LaPd2Ge3 (P6/mmm)
functional: GGA-PBEsol
volume of the conventional unit cell (Z = 1): 111.1 Å³

BeZn3S4 (I-42m)
functional: r2SCAN+rVV10
volume of the conventional unit cell: 287.5 Å³
number of formula units Z: 2

Ti6RuTeSe (P-6)
functional: r2SCAN+SOC
volume of the conventional unit cell: 152.4 Å³
number of atoms in the cell: 9

SrCu₅ (F-43m)
functional: HSE
volume of the conventional unit cell: 387.5 Å³
number of formula units Z: 4

Hf₂Ir₆C (Fm-3m)
functional: MACE-MPA-0 (machine-learned potential)
volume of the conventional unit cell (36 atoms): 519.1 Å³

Ti6VGa5 (P2/m)
functional: r²SCAN
volume of the conventional unit cell (Z = 1): 187.6 Å³
volume per atom: 15.63 Å³

Cd₅Sn₃ (P4/mmm)
functional: HSEsol
volume of the conventional unit cell: 187.3 Å³
number of formula units Z: 1

LiSr2AgAs2 (P-6m2)
functional: MACE-MPA-0 (machine-learned potential)
volume of the conventional unit cell (Z = 1): 147.6 Å³

SbS₂ (C2/m)
functional: SevenNet-l3i5+D3(BJ) (machine-learned potential)
volume of the conventional unit cell: 545.0 Å³
number of formula units Z: 8
volume per atom: 22.71 Å³

ordered Ba₀.₅Sr₀.₅Zr₀.₅Hf₀.₅O₃ (F-43m)
functional: GGA-PBEsol
volume of the conventional unit cell: 567.8 Å³
number of atoms in the cell: 40

ordered W₀.₅Mo₀.₅Se₀.₅Te₁.₅ (P3m1)
functional: rev-vdW-DF2
volume of the conventional unit cell: 145.7 Å³
number of atoms in the cell: 6

Mn₂FeO₃ (P2)
functional: r2SCAN+U
volume of the conventional unit cell (Z = 2): 128.9 Å³

ordered Mg₀.₅Cd₀.₅S (P4/mmm)
functional: PET-OMAD-S (machine-learned potential)
volume of the conventional unit cell (4 atoms): 74.84 Å³

TiRhGa₃ (Pm-3m)
functional: r²SCAN
volume of the conventional unit cell (15 atoms): 227.7 Å³
volume per atom: 15.18 Å³

YWC₂ (P6₃/mmc)
functional: r²SCAN
volume of the conventional unit cell: 99.76 Å³
number of atoms in the cell: 8

Pt₅Pd₃ (P4/mmm)
functional: EAM (force field)
volume of the conventional unit cell: 118.7 Å³
number of atoms in the cell: 8
volume per atom: 14.84 Å³

SbInO3 (R3c)
functional: MACE-MPA-0 (machine-learned potential)
volume of the conventional unit cell (hexagonal axes): 480.7 Å³
number of atoms in the cell: 30
volume per atom: 16.02 Å³

rock-salt ZrN (Fm-3m)
functional: rVV10
volume of the conventional unit cell (8 atoms): 99.03 Å³

ScHf₅ (P-62m)
functional: OFR2
volume of the conventional unit cell: 131.8 Å³
number of formula units Z: 1

TiNbInC (P6₃mc)
functional: SevenNet-0 (machine-learned potential)
volume of the conventional unit cell: 125.1 Å³
number of formula units Z: 2

Cr₂AlB (P6₃/mmc)
functional: PET-OMat-S (machine-learned potential)
volume of the conventional unit cell (Z = 2): 91.58 Å³

YLuH₂O₂S₂ (Pm)
functional: r²SCAN
volume of the conventional unit cell (8 atoms): 120.5 Å³

Fe₃O₄ (I4₁md)
functional: GGA-PBEsol
volume of the conventional unit cell: 288.3 Å³
number of atoms in the cell: 28
volume per atom: 10.29 Å³

ordered Al₀.₅In₀.₅N (R-3m)
functional: GGA-PBE
volume of the conventional unit cell (hexagonal axes): 257.2 Å³
number of atoms in the cell: 24

Rb₂K₂CdAs₂ (R-3m)
functional: r2SCAN+rVV10
volume of the conventional unit cell (hexagonal axes, Z = 3): 834.1 Å³

HfZr₂S₂Se₄ (P3m1)
functional: rVV10
volume of the conventional unit cell: 224.4 Å³
number of formula units Z: 1

alpha-CdSO4 (Pmn21)
functional: GGA-PBE
volume of the conventional unit cell (12 atoms): 156.8 Å³
volume per atom: 13.07 Å³

Ag2PdCoF6 (P-1)
functional: r²SCAN
volume of the conventional unit cell: 131.1 Å³
number of atoms in the cell: 10

CsMnBr₃ (P6₃/mmc)
functional: RPBE
volume of the conventional unit cell: 392.1 Å³
number of atoms in the cell: 10

C₁₇H₁₄CuN₃S (P-1)
functional: r2SCAN+rVV10
volume of the conventional unit cell: 700.6 Å³
number of atoms in the cell: 72

Fr₃CsBr₄F₄ (Amm2)
functional: PET-MAD-S 1.6 (machine-learned potential)
volume of the conventional unit cell: 761.4 Å³
number of formula units Z: 2

Ti₁₀Si₆C (P-31m)
functional: GGA-PBEsol
volume of the conventional unit cell (17 atoms): 241.1 Å³